Simulation summary

Within r2SCAN, NbS in contact with α-Ga2O3(0001) is found to have a specific interfacial energy of 0.41 J/m².
NiGe in contact with In2AsP(110) was studied in r2SCAN, where its specific interfacial energy equals 0.82 J/m².